orthorhombic Pd2K3O4 [Cmcm, #63] / r²SCAN / energy above hull (E_hull): 0.0 meV atom⁻¹ / crystal binding energy relative to isolated atoms: 3.62 eV/atom / density of states at the Fermi level: 0.32 per eV per atom / band value of the electronic specific heat coefficient: 6.84 mJ/(mol K²) / mass per unit volume: 4.12 g/cm3
tetragonal Ti5B2Sb [I4/mcm, #140] / r²SCAN / energy above hull (E_hull): 72 meV atom⁻¹ / crystal binding energy relative to isolated atoms: 5.39 eV/atom / density of states at the Fermi level: 0.87 per eV per atom / band value of the electronic specific heat coefficient: 16.40 mJ/(mol K²) / mass per unit volume: 5.44 g/cm3 / formation energy with SOC: -0.600 eV/atom
monoclinic Ca2Ba3Sb4 [C2/m, #12] / r2SCAN+rVV10 / energy above hull (E_hull): 69 meV atom⁻¹ / crystal binding energy relative to isolated atoms: 3.69 eV/atom / density of states at the Fermi level: 0.06 per eV per atom / band value of the electronic specific heat coefficient: 1.26 mJ/(mol K²) / mass per unit volume: 4.72 g/cm3 / formation energy with SOC: -1.217 eV/atom
tetragonal ScNdSb [I4/mmm, #139] / r2SCAN+rVV10 / energy above hull (E_hull): 0.0 meV atom⁻¹ / density of states at the Fermi level: 0.88 per eV per atom / band value of the electronic specific heat coefficient: 6.24 mJ/(mol K²) / mass per unit volume: 6.32 g/cm3 / M_tot (excl. 4f): 0.00 μB per formula unit / formation energy with SOC: -1.032 eV/atom
tetragonal InLa3 [I4/mmm, #139] / r²SCAN / energy above hull (E_hull): 25 meV atom⁻¹ / crystal binding energy relative to isolated atoms: 3.91 eV/atom / density of states at the Fermi level: 1.29 per eV per atom / band value of the electronic specific heat coefficient: 12.16 mJ/(mol K²) / mass per unit volume: 6.78 g/cm3
orthorhombic Y4N3F [Cmmm, #65] / r²SCAN / energy above hull (E_hull): 94 meV atom⁻¹ / crystal binding energy relative to isolated atoms: 6.09 eV/atom / density of states at the Fermi level: 0.28 per eV per atom / band value of the electronic specific heat coefficient: 5.28 mJ/(mol K²) / mass per unit volume: 5.89 g/cm3
rhombohedral Al3FeYb2 [R-3m, #166] / r²SCAN / energy above hull (E_hull): 9 meV atom⁻¹ / crystal binding energy relative to isolated atoms: 3.62 eV/atom / density of states at the Fermi level: 0.77 per eV per atom / band value of the electronic specific heat coefficient: 10.98 mJ/(mol K²) / mass per unit volume: 7.02 g/cm3 / formation energy with SOC: -0.390 eV/atom
monoclinic Zr8C3N2 [C2/m, #12] / r²SCAN / energy above hull (E_hull): 27 meV atom⁻¹ / crystal binding energy relative to isolated atoms: 7.14 eV/atom / density of states at the Fermi level: 0.36 per eV per atom / band value of the electronic specific heat coefficient: 11.0 mJ/(mol K²) / mass per unit volume: 6.47 g/cm3